Computed values

## TiCu9 [C2/m]
MACE-MPA-0 (machine-learned potential) results
conventional cell volume: 249.2 Å³
number of atoms in the cell: 20

## tetragonal ZnGeSi2N4 [#82]
PET-OMat-S (machine-learned potential) results
conventional cell volume (16 atoms): 184.4 Å³